DFT results

formula	symmetry	functional	result
AlCrO3	R-3	r²SCAN+rVV10	maximum atomic magnetic moment μ_max 2.37 μB; spontaneous magnetization 0.00 T; E(lowest non-FM order) − E(FM) -100 meV per magnetic atom
ZrCl3	R-3c	r²SCAN+rVV10	maximum atomic magnetic moment μ_max 0.57 μB; spontaneous magnetization 0.12 T; abs(P(E_F)) 100 %; E(lowest non-FM order) − E(FM) 9 meV per magnetic atom